First-principles data

Formula  Symmetry  Case  Theory  Remark  Result
orthorhombic BaSiO3  -  P(Si) center, in the growth limit that most favours this defect  r2SCAN with HSE06 band edges  -  charge-state +1 formation energy (EF at the VB maximum) -2.90 eV; charge-state -1 formation energy (EF at the VB maximum) 6.99 eV
ScPt2Zn3  #191  Hf(Sc) center, substituted fraction x = 1/6  DFT-PBEsol  -  density of electronic states g(E) within roughly 0.4 eV on either side of the Fermi level 0.478 states/eV per atom
(11-3) Gd3Y13O23 surface  #1  -  DFT-r2SCAN  may be polar  surface energy per unit area 1.0 J/m^2
Hf3CN2  #139  -  SevenNet-l3i5 (machine-learned potential)  -  elastic constant C44 125.3 GPa; VRH Poisson's ratio 0.271; longitudinal wave velocity of the polycrystalline aggregate 5.802 km s⁻¹; transverse wave speed cT in a polycrystalline solid 3.252 km s⁻¹; elastic Debye temperature θD 470.6 K
RbTlTcBr6  #15  -  r2SCAN+rVV10  -  ΔE_hull 105 meV per atom; E_coh 3.04 eV atom⁻¹; calculated density 4.48 g/cc; ΔEf with SOC -0.938 eV atom⁻¹
Zr5Ga3  #193  -  DFT-r2SCAN  -  magnon energy bandwidth 216 meV
La2Ir4Sn3Ge  #115  -  DFT-r2SCAN  -  interband contribution to ε2 at 0.5 eV 39; interband contribution to ε2 at 0.75 eV 35; interband contribution to ε2 at 1 eV 42; interband contribution to ε2 at 1.25 eV 29; interband contribution to ε2 at 1.5 eV 22; interband contribution to ε2 at 2 eV 16
Fe2(HPO3)F2  Pnma  -  r2SCAN+U  -  K/μ 2.13; longitudinal wave speed cL 5.78 km s⁻¹; transverse acoustic velocity 3.10 km s⁻¹; average elastic wave velocity vm 3.46 km s⁻¹; Debye temp. 460 K; minimum lattice thermal conductivity κ_min 1.3 W/(m K)